Calculated properties

Crystal, Symmetry, Method, Isochoric specific heat at 298 K [J/(g K)]
neodymium tantalate, P2/c, r²SCAN, 0.295